Computed values

Formula	Space group	System	Theory	Remark	Result
barium tetrachloroaluminate	P2/c, no. 13	-	HSE06	-	computed 1L band gap 7.13 eV
lithium bismuth tin sulfide LiBiSnS4	P4/nnc, no. 126	-	HSE06	-	computed lowest direct bandgap 2.30 eV
tin cadmium telluride Sn4CdTe5	I4/m, no. 87	-	HSE06	-	D(E) averaged from about 0.2 eV below to about 0.2 eV above E_F 0.080 states/eV per atom; G_H 24.17 GPa; Young's modulus (Voigt–Reuss–Hill average) 61.31 GPa; VRH Poisson's ratio 0.269; aggregate compressional wave velocity V_P 3.425 km s⁻¹; polycrystalline shear wave velocity 1.927 km s⁻¹
magnesium mercury sulfide MgHgS2	P-4m2, no. 115	-	HSE06	-	computed lowest direct bandgap 2.12 eV
CaSnSe3	R-3	at 300 K	r2SCAN+rVV10	-	median MFP of heat-carrying phonons 31 nm; v_median of heat-carrying phonons 1.9 km s⁻¹; median heat-carrier lifetime 14 ps
Tb12P3Se10	P-1, no. 2	-	r2SCAN	-	atomic volume 25 Å3/atom
ScGeSbTe4	R3m, no. 160	+3% biaxial strain in the (0001) plane, other dimensions held	r2SCAN+rVV10	-	elastic strain energy 15.30 meV atom⁻¹; average of the two in-plane principal stresses (tension taken as positive) 2.591 GPa
LiGeBO4	I-4, no. 82	substitutional Mn on the Li site (Mn_Li), in the growth that favours it most	r2SCAN with HSE06 band edges	further charges may be stable	ΔH_f (E_F = E_VBM + E_g/2) 0.10 eV
Ti-Co-Pt compound TiCo6Pt5	Cmmm, no. 65	-	SevenNet-l3i5 (machine-learned potential)	-	E_f -0.3 eV per atom
Li-Pd-Ag compound LiPd2Ag3	Cmmm, no. 65	-	r2SCAN	-	ρ_el-ph (T = 300 K, lowest-resistivity direction) 3.41 μΩ cm
Cu-Au-Al compound Cu4Au3Al2	P-1, no. 2	-	r2SCAN	-	worst-axis ρ_0λ 12.2 ×10⁻¹⁶ Ω m²
La4Ga2Ge5	P2/m	-	r2SCAN	-	imaginary part of the interband dielectric function at 3 eV 14; imaginary part of the interband dielectric function at 5 eV 8.9
GaAl4P5	Imm2	P on Ga's site	DD-RSH-CAM	-	(+2/+1) level relative to the valence band maximum 1.41 eV; (+2/+1) level's depth below the conduction band minimum 1.04 eV; (+1/0) level relative to the valence band maximum 1.57 eV; (+1/0) level's depth below the conduction band minimum 0.88 eV; (0/−1) level relative to the valence band maximum 2.43 eV; (0/−1) level's depth below the conduction band minimum 0.02 eV
strontium bismuth sulfide SrBi2S6	P-31m, no. 162	+1% uniaxial strain along [1-100]	mBEEF	-	elastic strain energy 0.322 meV atom⁻¹; longitudinal stress in uniaxial tension (+) or compression (−) 0.381 GPa
CsMnIn2Br5	I4/mcm	-	HSE06	-	maximum absolute local magnetic moment on Mn (atomic-sphere integration) 4.41 μ_B
cesium yttrium selenide CsYSe4	P4/nbm, no. 125	at 300 K	r2SCAN+rVV10	-	median velocity of phonons carrying heat along the worst-conducting direction 1.5 km s⁻¹; median lifetime of phonons carrying heat along the worst-conducting direction 18 ps